* AuGe2 (space group Pbca), gap: HSE06, wavelength: 365, period: 100, width: 30, height: 150: r2SCAN, with independent particles film RI at 365 nm 1.97, k (film, λ = 365 nm) 3.87
* Sc4SiTe3 (space group P2/c), gap: HSE06, wavelength: 365, period: 40, width: 12, height: 150: r2SCAN, with independent particles film RI at 365 nm 2.85, k (film, λ = 365 nm) 1.62